Computed values

## tetragonal Cs$_{2}$CuMnCl$_{6}$ (1 0 0) surface [I4/mmm], film 7.2 angstroms in thickness
DFT-PBEsol results
surface energy per unit area: 0.13 J m⁻²